DFT results

Calculations on InGa6P2Sb5 (R3m) with DFT (PBEsol) yield a unit cell volume (hexagonal axes, 42 atoms) of 1129 Å³.
With DFT (r2SCAN), we obtain for Zr₃Si₄Se (Pmmn, orthorhombic) a unit cell volume of 283.2 Å³ and a number of atoms in the cell of 16.
Calculations on GaSnTaO₆ (P4₂nm, tetragonal) with DFT (r2SCAN) yield a unit cell volume of 202.9 Å³ and a number of formula units Z of 2.
Calculations on Ge2N2O (Cmc21) with SevenNet-0 (machine-learned potential) yield a unit cell volume (20 atoms) of 286.0 Å³.
With DFT (PBEsol), we obtain for anatase-type ZrO2 (I41/amd) a unit cell volume (Z = 4) of 169.1 Å³.
With DFT (LDA), we obtain for BaSrAl₄S₄Se₄ (C222, orthorhombic) a unit cell volume of 692.1 Å³ and a number of atoms in the cell of 28.
With PET-MAD-S 1.6 (machine-learned potential), we obtain for Ta₁₆AlGa (C2/m, monoclinic) a unit cell volume (36 atoms) of 638.8 Å³ and a volume per atom of 17.74 Å³.
With SCAN+rVV10, we obtain for Cd2B (P-3m1) a unit cell volume (6 atoms) of 94.89 Å³.
Calculations on LuBiO₂I₂ (P4mm, tetragonal) with HSE06+D3(BJ) yield a unit cell volume (Z = 1) of 134.7 Å³ and a volume per atom of 22.45 Å³.
With vdW-DF2, we obtain for rock-salt NdN a unit cell volume of 145.9 Å³ and a number of atoms in the cell of 8.
Calculations on K2BrClF2 (C2/m) with r2SCAN+rVV10 yield a unit cell volume (24 atoms) of 649.2 Å³.
With r2SCAN+D3, we obtain for La4Cu6MnS10 (P-1) (remark: D3 may have made this false) a unit cell volume (21 atoms) of 399.2 Å³.
Calculations on CsPdPtS₃ (C2/m, monoclinic) with r2SCAN+rVV10 yield a unit cell volume (24 atoms) of 600.2 Å³.
Calculations on URuB₄ (Cmmm, orthorhombic) with MS-B86bl yield a unit cell volume of 238.2 Å³ and a number of atoms in the cell of 24.
Calculations on YCu₂Si₂ (I4/mmm, tetragonal) with vdW-DF3-opt2 yield a unit cell volume (10 atoms) of 155.0 Å³.
With mBEEF, we obtain for CsCaAs (P4/nmm, tetragonal) a unit cell volume of 229.1 Å³, a number of atoms in the cell of 6 and a volume per atom of 38.18 Å³.